Simulation summary

Formula, Space group, Functional, Result
Cr2GaC, P63/mmc, HSE06+D3, unit cell volume (Z = 2) 93.52 Å³; volume per atom 11.69 Å³
NbAsS5, P-1, r²SCAN+rVV10, unit cell volume (Z = 8) 1213 Å³; volume per atom 21.66 Å³